First-principles data

At the r2SCAN+rVV10 fit to orders level, orthorhombic potassium tetrachlorochromate(II) (Cmce) shows a width of the magnon spectrum from mapping the energies of magnetic orders onto a spin model of 144 meV and a Curie–Weiss temperature ΘCW from exchange parameters fitted to magnetic orderings of 557 K. At the r2SCAN+U fit to orders level, K2NiF4-type potassium tetrafluorocobaltate(II) shows a width of the magnon spectrum from mapping the energies of magnetic orders onto a spin model of 24 meV, a Curie–Weiss temperature ΘCW from exchange parameters fitted to magnetic orderings of -143 K, a spin-wave speed c from a spin model fitted to the energies of magnetic orderings of 10.4 km/s and a mean-field Néel temperature T_N from energy mapping of 138 K. According to r2SCAN+U fit to orders, tetragonal K₂MgCoF₆ (P4/mmm) has a width of the magnon spectrum from mapping the energies of magnetic orders onto a spin model of 24 meV, a Curie–Weiss temperature ΘCW from exchange parameters fitted to magnetic orderings of -146 K, a spin-wave speed c from a spin model fitted to the energies of magnetic orderings of 10.4 km/s and a mean-field Néel temperature T_N from energy mapping of 141 K. At the r2SCAN+rVV10 fit to orders level, HgMnS2 (I-42d) shows a width of the magnon spectrum from mapping the energies of magnetic orders onto a spin model of 44 meV, a Curie–Weiss temperature ΘCW from exchange parameters fitted to magnetic orderings of -526 K and a spin-wave speed c from a spin model fitted to the energies of magnetic orderings of 18.4 km/s.